First-principles data

AgNbN2 (R-3m) by DFT-r2SCAN => total spin moment per formula unit 0.00 μB
Mg3In2Se6 (P-3m1) by DFT-r2SCAN => total spin moment per formula unit 0.00 μB
Sc3CuSi2 (Pnma) by DFT-r2SCAN => total spin moment per formula unit 0.00 μB
CsRbSe (P4/nmm) by r2SCAN+rVV10 => total spin moment per formula unit 0.00 μB
Ac3Ge2C12 (P-3m1) by r2SCAN+rVV10 => total spin moment per formula unit 0.00 μB
SnTe2 (P-3m1) by optB86b-vdW => total spin moment per formula unit 0.00 μB
VH4O2I2 (C2/m) by DFT-r2SCAN (remark: another spin order may be lower) => total spin moment per formula unit 3.00 μB
MoI2 (Cmce) by r2SCAN0 => total spin moment per formula unit 0.00 μB
RbCoFeF6 (C2/m) by DFT-r2SCAN (remark: another spin order may be lower) => total spin moment per formula unit 3.00 μB
L12 Ni3Al by revTPSS => total spin moment per formula unit 0.81 μB
Al4SiC2 (P3) by DFT-r2SCAN => total spin moment per formula unit 0.00 μB
Cs2NaTiCl6 (Fm-3m) by SOGGA11 => total spin moment per formula unit 1.0 μB
Ca2Mg2(CN2)N2 (R-3m) by DFT-HSE06 => total spin moment per formula unit 0.00 μB
YZr4O3N3I4 (Pmm2) by r2SCAN+rVV10 => total spin moment per formula unit 0.00 μB
Sr4Sn3O10 (I4/mmm) by r2SCAN+rVV10 => total spin moment per formula unit 0.00 μB
La2RuN3 (Immm) by DFT-r2SCAN => total spin moment per formula unit 0.00 μB